According to r2SCAN+SOC, W2IrRh (Pmm2) has a volume of the unit cell (4 atoms) of 59.05 Å³.